Calculated properties

LuSc3C3 (space group R3c) by HSE06, on PBEsol's cells → HSE06 gap's slope with the logarithm of the volume 3.92 eV, HSE06 gap's slope with pressure -33.6 meV per GPa